Simulation summary

Q: What does r²SCAN+rVV10 with HSE06 band edges give for a S dopant on an O site (S(O)) in triclinic ZnC₆H₂O₄N₂·2H₂O in P1̄, no. 2 (Wyckoff site 2i, x = 0.34, y = 0.63, z = 0.32)?
A: The zero phonon line (electron capture at charge +1) is 2.47 eV, the relaxation energy (electron capture at charge +1) is 0.86 eV, the mean phonon energy (electron capture at charge +1) is 81 meV, the lower bound on the Huang Rhys factor (electron capture at charge +1) is 10.6, the classical barrier to nonradiative capture (electron capture at charge +1) is 0.75 eV and the emission peak if radiative (electron capture at charge +1) is 1.61 eV.